Calculated properties

Ba3HfF10 [Cmcm, No. 63], barium-on-hafnium antisite defect (Ba_Hf); r²SCAN with HSE06 band edges; unpaired electrons (charge 0): 2; unpaired electrons (charge -1): 1; unpaired electrons (charge -2): 0.00
YAg2GaS4 [P1], Ga vacancy, site 1a at 0.43 0.55 0.52; r²SCAN with HSE06 band edges (remark: further charges may be stable); unpaired electrons (charge +1): 0.00; unpaired electrons (charge -1): 0.00; unpaired electrons (charge -2): 1; unpaired electrons (charge -3): 0.00
PtS2 [R-3m, No. 166], chromium atom occupying a platinum lattice site (Cr_Pt); r²SCAN+rVV10 with HSE06 band edges (remark: further charges may be stable); unpaired electrons (charge -1): 3
Ag2Ga2TeS3 [C2, No. 5], silver vacancy (V_Ag); r²SCAN with HSE06 band edges (remark: further charges may be stable); unpaired electrons (charge 0): 1; unpaired electrons (charge -1): 0.00